Formula  Space group  Method  Real permittivity ε′ at 633 nm  ε″(633 nm)
Ag₂Al₃  No. 1  r2SCAN  -23  20
Y₆GaP₂Se₃  No. 12  r2SCAN  2.0  6.1
LaAu₆Al₃  No. 1  r2SCAN  -8.3  21
Ca₂Rh₅Ga₂Si  No. 127  r2SCAN  2.6  16
MgHfTa  No. 67  r2SCAN  -7.8  22
Mg4HfPt5  P4/mmm  r2SCAN  -12  11
Pt₈ZnB₂  No. 12  r2SCAN  -6.3  20
CaNi4Sn  F-43m  r2SCAN  -3.1  11
TiPdAuAl  No. 216  r2SCAN  4.3  12
NiZnGe  No. 129  r2SCAN  -0.58  13
Pd5Sb2Te2  C2/m  r2SCAN  -11  17
Ca₂IrGa₇  No. 115  r2SCAN  4.3  36
Ca2GaSn  Amm2  r2SCAN  3.8  21